Simulation summary

## BiTlP₂S₆ (P2₁, No. 4)
r2SCAN meta-GGA results
Bader volume averaged over Tl sites: 30.6 Å³
Bader volume averaged over Bi sites: 22.4 Å³
Bader volume averaged over P sites: 10.9 Å³
Bader volume averaged over S sites: 29.1 Å³

## WPt8Zn2 (C2/m)
r2SCAN meta-GGA results
resistivity × MFP, worst axis: 26.0 ×10⁻¹⁶ Ω m²

## tetragonal Sn(110) grown on monoclinic As₂Se₃(010)
r2SCAN+rVV10 results
remark: this method failed a lab check: work of separation
work of separation: 0.395 J/m2

## BeCd₂O₃ (Cmc2₁, No. 36), native beryllium interstitial (Beᵢ)
r2SCAN with HSE06 band edges results
remark: further charges may be stable
E(+/2+) - E_VBM: 2.03 eV
E_CBM - E(+/2+): 0.12 eV
E(0/+) - E_VBM: 2.12 eV
E_CBM - E(0/+): 0.03 eV

## 6H-CdI₂ (P-3m1, No. 164), conduction-band electrons
HSE06+SOC results
maximum PF/τ at 300 K: 8.9 ×10¹⁰ W/(m K² s)
maximum PF/τ at 600 K: 23 ×10¹⁰ W/(m K² s)
maximum PF/τ at 900 K: 41 ×10¹⁰ W/(m K² s)

## Zr4FePt (I422)
r2SCAN meta-GGA results
interband contribution to ε2 at 0.5 eV: 121
interband contribution to ε2 at 0.75 eV: 73
interband contribution to ε2 at 1 eV: 56
interband contribution to ε2 at 1.25 eV: 43
interband contribution to ε2 at 1.5 eV: 30
interband contribution to ε2 at 2 eV: 22

## PuI2F4 (P-1)
r2SCAN+rVV10 results
volume: 22 Å3/atom

## NbAlPb₂O₆ (P4/mmm, No. 123)
PBE0 results
computed minimum vertical band gap: 2.486 eV